Ca3RhIn2 (C2/c) by r2SCAN -> unscreened intraband plasma energy 2.56 eV, minimum Drude plasma frequency over polarization directions 2.15 eV, lowest-energy plasmon 10.30 eV, localized surface plasmon resonance quality factor −ε_1/ε_2 at 633 nm 0.15, total solar absorptance of an opaque surface 45 %, visible transmittance T_vis at a film thickness of 10 nm 30 %
Cu16Mg8RuSi7Se24S8 (Cm, no. 8) by r²SCANh -> E_f -0.71 eV/atom